Calculated properties

## amorphous Al85Hf15 oxide
r2SCAN+rVV10 results
remark: a learned potential made the glass
site-averaged Al Born charge: 2.84 e
site-averaged Hf Born charge: 4.49 e
site-averaged O Born charge: -1.97 e

## amorphous Si74B14Al12 oxide
r2SCAN+rVV10 results
remark: a learned potential made the glass
site-averaged Al Born charge: 2.67 e
site-averaged B Born charge: 2.23 e
site-averaged O Born charge: -1.61 e
site-averaged Si Born charge: 3.19 e

## amorphous Si24.6B8.2Mg6.2O47.6N13.4
r2SCAN+rVV10 results
remark: a learned potential made the glass
site-averaged B Born charge: 2.02 e
site-averaged Mg Born charge: 2.07 e
site-averaged N Born charge: -1.97 e
site-averaged O Born charge: -1.72 e
site-averaged Si Born charge: 3.21 e

## amorphous GeTeSe (atomic ratio Ge:Te:Se = 31:6:63)
r2SCAN+rVV10 results
remark: a learned potential made the glass
site-averaged Ge Born charge: 2.32 e
site-averaged Se Born charge: -1.14 e
site-averaged Te Born charge: 0.04 e

## amorphous GeSiAsTe (atomic ratio Ge:Si:As:Te = 16:13:29:42)
r2SCAN+rVV10 results
remark: a learned potential made the glass
site-averaged As Born charge: -0.15 e
site-averaged Ge Born charge: 1.76 e
site-averaged Si Born charge: 1.73 e
site-averaged Te Born charge: -1.12 e

## amorphous Al69Ba17Hf14 oxide
r2SCAN+rVV10 results
remark: a learned potential made the glass
site-averaged Al Born charge: 2.66 e
site-averaged Ba Born charge: 2.66 e
site-averaged Hf Born charge: 4.32 e
site-averaged O Born charge: -1.95 e

## amorphous Ti29.9Bi4.1O66
r2SCAN+rVV10 results
remark: a learned potential made the glass
site-averaged Bi Born charge: 4.85 e
site-averaged O Born charge: -2.69 e
site-averaged Ti Born charge: 5.28 e

## amorphous Si28.8B5.5O65.8
r2SCAN+rVV10 results
remark: a learned potential made the glass
site-averaged B Born charge: 2.23 e
site-averaged O Born charge: -1.58 e
site-averaged Si Born charge: 3.20 e